niobium iron boride Nb2FeB2 (space group P4/mbm, #127) by r2SCAN + SOC → m_L(Fe) with spins along the c direction 0.044 Bohr magnetons, m_L(Fe) with spins along the a direction 0.048 Bohr magnetons